First-principles data

AlZrSbO6 (#102) by r2SCAN → maximum thickness-shear-mode (TSM) coupling coefficient k² 1.1 %, largest effective e31 of a substrate-clamped film 0.53 C/m², highest figure of merit for piezoelectric energy harvesting 1.9 GPa